r2SCAN+rVV10 with HSE06 band edges run on La2Si2O7(001) [P2_1/c]/CaZn2P2(0001) [P-3m1] heterostructure finished: valence band offset (La2Si2O7 relative to CaZn2P2) = -3.40 eV, conduction band offset (La2Si2O7 relative to CaZn2P2) = 2.05 eV